Simulation summary

Task: estimate the MACE-MPA-0+D3(BJ) (machine-learned potential) result for GeZrO4 (Cmmm).
Answer: unit cell volume (Z = 2) 136.3 Å³

Task: estimate the MACE-MPA-0 (machine-learned potential) result for BaMn2Pb2 (Fmmm, orthorhombic).
Answer: volume of the conventional unit cell (20 atoms) 575.5 Å³

Task: estimate the DFT-PBEsol result for NaCuMnTe2 (P3m1, trigonal).
Answer: unit cell volume 123.0 Å³, number of formula units Z 1 and volume per atom 24.61 Å³

Q: What does DFT-r2SCAN give for CuGePS (R3m)?
A: The volume of the unit cell (hexagonal axes, Z = 3) is 224.5 Å³.

Q: What does SevenNet-0 (machine-learned potential) give for ZnBi2TiO6 (P4/mmm)?
A: The unit cell volume is 123.5 Å³ and the number of atoms in the cell is 10.

Q: What does SevenNet-0 (machine-learned potential) give for TaIrAu (Imm2, orthorhombic) (remark: doubtful: it relaxed to a cell whose proportions differ from the given one's by over 8%)?
A: The unit cell volume is 102.0 Å³ and the number of atoms in the cell is 6.

Q: What does optB86b-vdW give for VNi2Si (Fm-3m, cubic)?
A: The unit cell volume (16 atoms) is 182.9 Å³.

Task: estimate the DFT-r2SCAN result for Fe3Co2Rh3 (R-3m, rhombohedral).
Answer: unit cell volume (hexagonal axes, 24 atoms) 308.4 Å³

Task: estimate the DFT-PBE result for η-AuSn4 (Ccce, orthorhombic).
Answer: cell volume V 527.2 Å³, number of formula units Z 4 and volume per atom 26.36 Å³

Q: What does GFN1-xTB (tight binding) give for TiO2 (Pnma, orthorhombic) (remark: doubtful: it relaxed to a cell whose proportions differ from the given one's by over 8%)?
A: The cell volume V is 178.2 Å³ and the number of formula units Z is 4.

Task: estimate the MACE-MPA-0 (machine-learned potential) result for Sn4O (Pm-3m, cubic).
Answer: volume of the unit cell (5 atoms) 115.4 Å³

Q: What does DFT-r2SCAN give for Ti4InCN2 (P-6m2, hexagonal)?
A: The volume of the unit cell (8 atoms) is 97.31 Å³.